| Compound | Symmetry | Theory | V/N [Å³ per atom] |
|---|---|---|---|
| ordered Ba0.5Ca0.5 | Fd-3m | r²SCAN+SOC | 52 |
| chalcopyrite zinc silicon nitride | - | r2SCAN meta-GGA | 10 |